Simulation summary

compound & space group & theory & result \\
\hline
AsSeS & P2_1 & HSE06 + spin-orbit coupling & intrinsic conductivity normalised by the relaxation time τ at 900 K 7.2e-05 ×10¹⁸ per Ω m s \\
Zn0.125Cd0.875Se/Zn0.4375Cd0.5625S0.25Se0.75 heterostructure, pseudomorphic on Zn0.25Cd0.75Se(001) & - & HSE06 + spin-orbit coupling & conduction band discontinuity ΔEc (positive if higher in Zn0.4375Cd0.5625S0.25Se0.75) 0.217 eV; valence band discontinuity ΔEv (positive if higher in Zn0.125Cd0.875Se) 0.0428 eV; computed band gap Eg of Zn0.125Cd0.875Se 1.44 eV; computed band gap Eg of Zn0.4375Cd0.5625S0.25Se0.75 1.70 eV \\
KGaThCl6 & P-31c & r²SCAN+rVV10 & energy above the convex hull 123 meV/atom; cohesive energy per atom 4.09 eV atom⁻¹; D_calc 3.17 g/cm^3; formation energy per atom including spin-orbit coupling -2.075 eV atom⁻¹ \\
CsTbTe4 & P4/nbm & r²SCAN+rVV10 & DOS effective mass md* of the conduction band 2.3 m₀; effective density of states in the conduction band at 300 K 8.8e+19 cm^-3; energy separation between the two lowest conduction bands 0.20 eV; hole effective mass mh* 0.39 m₀; mdh* 0.94 m₀; effective DOS Nv (T = 300 K) 2.3e+19 cm^-3 \\